Calculated properties

We ran r²SCAN on Na5Co2OsO8 (C2/m) and found that its density ρ is 5.56 g/cm3 and its atomisation energy per atom is 4.34 eV per atom.
When tetragonal LiBiS2 (lithium bismuth sulfide) (P4/nmm, tetragonal) is calculated with r2SCAN+rVV10, the electron effective mass for density of states calculations is 0.70 m_e, the minimum directional electron effective mass is 0.13 m_e, the effective electron mass mn* in the direction of largest mass is 1.47 m_e, the energy separation to the next conduction band at the CBM is 0.29 eV, the valence-band DOS effective mass is 0.89 m_e and the mh* along the lightest direction is 0.18 m_e.
When tetragonal Li3UO4 (lithium uranium oxide) (I4/mmm, tetragonal) is calculated with r²SCAN, the max. atomic moment is 0.83 Bohr magnetons, the magnetic polarization J is 0.00 T and the energetic preference for ferromagnetism over the lowest-lying alternative ordering is -5 meV per magnetic atom.
When cubic Gd3GaBr3 (gadolinium gallium bromide) (Pm-3m, cubic) is calculated with r²SCAN, the average volume per atom is 28.7 A^3/atom.
When rock salt tin monophosphide (Fm-3m, cubic) is calculated with PBEsol, the Allen–Dynes logarithmic average frequency is 20.6 meV, the defect-free London length λL is 27 nm, the clean-limit coherence length is 1473 nm and the λep⟨(ħω)²⟩ is 242 meV².
We ran Tersoff (force field) on zinc blende ZnO (+2% biaxial strain in the (001) plane, other dimensions held) and found that its strain energy per atom is 8.813 meV atom⁻¹ and its average in-plane normal stress (+ tensile, − compressive) is 5.714 GPa.
We ran r²SCAN on cubic NbZn2 intermetallic (Fd-3m, cubic) (remark: without LO-TO splitting) and found that its maximum zone-center phonon frequency (no LO-TO splitting) is 329 cm-1.
We ran PBEsol on tetragonal TcIr4PtBe4 intermetallic (P4/mmm, tetragonal) and found that its total magnetic moment per atom is 0.00 μ_B/atom.